We ran r2SCAN on tetragonal La2IrInC (space group P4/mmm, #123) and found that its electronic density of states at the Fermi level N(E_F) is 0.61 per eV per atom.
We ran r2SCAN on orthorhombic Ca3PdGe3 (021) (space group Cmcm, #63) and found that its r2SCAN molecular adsorption energy of H2 is -0.15 eV.
We ran r²SCAN+rVV10 with HSE06 band edges on BaSnO3 (110) (Pm-3m) on InP (110) (F-43m) and found that its valence band step from InP to BaSnO3 is -2.85 eV and its conduction band step from InP to BaSnO3 is -1.65 eV.
We ran r2SCAN on cubic ZnCo4S8 (space group F-43m, #216) and found that its d_NN(Co–S) is 2.23 Å and its d_NN(Zn–S) is 2.28 Å.
We ran r2SCAN on tetragonal Mg5Rh4Au (101) (space group P4/mmm, #123) (outermost layer MgRh, subsurface MgRh and MgAu) and found that its surface energy is 1.7 J m⁻².
We ran r²SCAN+U+rVV10 on hexagonal Rb3Mo2Br9 (space group P6_3/mmc, #194) and found that its effective mass of electrons is 2.20 mₑ.
When orthorhombic Ni2Pd4P3 (space group Amm2, #38) is calculated with r2SCAN, the bare Drude plasma energy is 3.89 eV, the minimum unscreened plasma energy over polarizations is 3.66 eV, the lowest plasmon energy is 18.59 eV, the LSPR quality factor −ε′/ε″ (λ = 633 nm) is 0.02, the solar absorptance α_s (opaque) is 45 % and the VLT (10 nm film) is 28 %.
When rhombohedral BaRh(BO3)2 (space group R-3, #148) is calculated with r2SCAN (remark: may be too low, without LO-TO splitting), the highest lattice vibrational frequency is 1279 cm^-1.
When tetragonal NiCoCrO4 (space group P4_122, #91) is calculated with r²SCAN+U, the conduction-band density-of-states effective mass is 4.7 mₑ, the electron effective density of states (Nc) at 300 K is 2.5e+20 per cm³, the energy separation to the next conduction band of the same spin is 0.00 eV, the exchange splitting between the conduction band minima of the two spin channels is 2.67 eV, the hole eff. mass is 2.4 mₑ and the density-of-states mass m_d* for holes is 1.5 mₑ.
When cubic Cr3IrN (space group Pm-3m, #221) is calculated with r2SCAN, the rms atomic displacement of chromium per Cartesian direction at 0 K is 0.042 Å, the rms atomic displacement of iridium per Cartesian direction at 0 K is 0.029 Å and the rms atomic displacement of nitrogen per Cartesian direction at 0 K is 0.048 Å.
When orthorhombic LaCoRh (space group Imma, #74) (lattice fixed to that of LaIrRh) is calculated with HISS, the net magnetization is 0.6 μ_B/atom.
When As substituting for Si in HfMnSi (space group Pnma) (12.5% As) is calculated with PBEsol+DMFT, the largest long-lived d-shell local moment in the paramagnetic state is 1.689 μ_B and the largest unscreened (instantaneous) d-shell local moment is 2.486 μ_B.
When ZrNiPb (space group F-43m) is calculated with r2SCAN, the energy above the convex hull is 0.0 meV per atom, the E_coh per atom is 4.89 eV/atom, the mass density is 9.97 g cm⁻³ and the formation energy with SOC is -0.503 eV/atom.
We ran r²SCAN shifted to the HSE06 gap on δ-Tm2S3 (space group P2_1/m, #11) and found that its static index of refraction (electronic only) is 2.44, its optical dielectric constant is 5.97, its n(589 nm) is 2.58, its Δn (long-wavelength limit) is 0.032, its birefringence Δn at 589 nm is 0.047 and its E_onset (direct absorption, α = 1/μm) is 3.09 eV.
We ran HSE06 on YFe2CmO6 (space group Pmc21) and found that its calculated band gap is 3.6 eV.
We ran r²SCAN with HSE06's shift on Hf0.61Zr0.21La0.18Ox glass (remark: a learned potential made the glass) and found that its calculated Tauc gap energy E_T is 5.360 eV and its n at 633 nm is 2.101.
When monoclinic Zr4Co2Zn5 (space group P2/m, #10) is calculated with r2SCAN, the stiffness matrix element C46 is 2.3 GPa.
When trigonal Bi2In4S9 (space group P-3c1, #165) is calculated with r2SCAN, the low-frequency dielectric constant is 26.
When monoclinic Ba2Cu4Zn5 (001) (space group C2/m, #12) (film thickness 12.4 Å) is calculated with BLYP, the DOS near E_F (about ±0.2 eV) is 0.470 states/eV per atom.
We ran PBEsol on rhombohedral KNa2YCl6 (space group R-3, #148) and found that its compression modulus is 19 GPa.
We ran r2SCAN on MgPtIn4 (space group I4/mcm) and found that its ε_1 at 633 nm is -5.1 and its imaginary relative permittivity (2nk) at 633 nm is 32.
We ran r²SCAN+U on CuCoP2O7 (space group P1) and found that its electric field gradient V_zz at Cu is -18.1 ×10²¹ V/m², its asymmetry parameter of the electric field gradient at Cu is 0.49, its absolute value of the nuclear quadrupole coupling constant of copper is 96.2 MHz, its highest zero-field quadrupole resonance frequency of the Cu nuclei is 50.0 MHz, its electric field gradient V_zz at Co is 8.68 ×10²¹ V/m² and its asymmetry parameter of the electric field gradient at Co is 0.86.
When Ce on Ga's site in GaF3 (space group R-3c) (in the growth that favours it most) is calculated with r²SCAN with HSE06 band edges, the defect formation energy at mid-gap is 0.70 eV.
When orthorhombic Sr2Pt2In (space group Immm, #71) is calculated with r2SCAN, the intensity reflection coefficient at 450 nm is 38 %, the intensity reflection coefficient at 550 nm is 50 %, the intensity reflection coefficient at 633 nm is 51 % and the intensity reflection coefficient at 650 nm is 51 %.